Calculated properties

Task: estimate the DFT-PBEsol result for ZrCuGe (Pnma, orthorhombic).
Answer: unit cell volume (Z = 4) 189.1 Å³ and volume per atom 15.76 Å³

Q: What does DFT-PBEsol give for Hf6GaBi2 (P-62m)?
A: The unit cell volume is 192.8 Å³ and the number of formula units Z is 1.

Task: estimate the r²SCAN+rVV10 result for In2Se5 (P21/m).
Answer: unit cell volume (Z = 2) 399.8 Å³

Task: estimate the rev-vdW-DF2 result for HfAu5 (P-62m, hexagonal).
Answer: unit cell volume (6 atoms) 106.8 Å³

Task: estimate the DFT-PBEsol result for cubic CaF2.
Answer: unit cell volume 159.8 Å³ and number of atoms in the cell 12

Task: estimate the r²SCAN+U result for La2CuPtO6 (P21/m, monoclinic).
Answer: unit cell volume 504.0 Å³, number of atoms in the cell 40 and volume per atom 12.60 Å³

Q: What does DFT-r2SCAN give for PrAlO3 (I4/mcm, tetragonal)?
A: The unit cell volume (Z = 4) is 214.6 Å³.

Task: estimate the DFT-r2SCAN result for Mn2Ni3Bi4 (P42/m).
Answer: unit cell volume (18 atoms) 378.5 Å³ and volume per atom 21.03 Å³

Q: What does DFT-r2SCAN give for Ag3In2GaS6 (C2/m, monoclinic)?
A: The unit cell volume is 546.5 Å³ and the number of atoms in the cell is 24.

Task: estimate the r²SCAN+U result for RbCrF6 (R-3, rhombohedral).
Answer: unit cell volume (hexagonal axes, 24 atoms) 358.6 Å³

Task: estimate the CAM-B3LYP result for CsRb2SbF6 (R3).
Answer: unit cell volume (hexagonal axes, 30 atoms) 667.4 Å³

Q: What does DFT-PBE give for Cd2HfGeO6 (R3, rhombohedral)?
A: The unit cell volume (hexagonal axes) is 381.1 Å³ and the number of atoms in the cell is 30.

Q: What does DFT-r2SCAN give for BaSrGe2O6 (Fm-3m, cubic)?
A: The unit cell volume is 460.8 Å³ and the number of formula units Z is 4.

Task: estimate the MACE-MPA-0+D3(BJ) (machine-learned potential) result for ZnHg2O3 (Cc, monoclinic).
Answer: unit cell volume 377.9 Å³ and number of atoms in the cell 24

Q: What does DFT-HSE06 give for Hf2RuPdP2 (Ama2, orthorhombic)?
A: The unit cell volume (48 atoms) is 834.2 Å³ and the volume per atom is 17.38 Å³.

Task: estimate the EAM (force field) result for PdAg (P-6m2, hexagonal).
Answer: unit cell volume 31.55 Å³ and number of atoms in the cell 2

Task: estimate the DFT-r2SCAN result for NbGe2 (I4/mmm, tetragonal).
Answer: unit cell volume 97.58 Å³ and number of atoms in the cell 6

Task: estimate the DFT-PBE result for Sr2CaRuO6 (Fm-3m, cubic).
Answer: unit cell volume (Z = 4) 564.0 Å³

Q: What does PET-OMat-S (machine-learned potential) give for L12 Ni3Ge?
A: The unit cell volume (Z = 1) is 45.44 Å³ and the volume per atom is 11.36 Å³.

Task: estimate the DFT-r2SCAN result for V2H (I41/amd, tetragonal).
Answer: unit cell volume (Z = 4) 113.9 Å³

Task: estimate the DFT-r2SCAN result for Zr2CN (R-3m, rhombohedral).
Answer: unit cell volume (hexagonal axes, 12 atoms) 150.8 Å³

Task: estimate the DFT-r2SCAN result for InBNP (P3m1).
Answer: unit cell volume (Z = 1) 55.54 Å³

Task: estimate the DFT-r2SCAN result for RbAuC2 (P4/mmm, tetragonal).
Answer: unit cell volume (Z = 1) 104.9 Å³

Task: estimate the DFT-PBE result for YHTe (P63/mmc, hexagonal).
Answer: unit cell volume 118.3 Å³, number of formula units Z 2 and volume per atom 19.71 Å³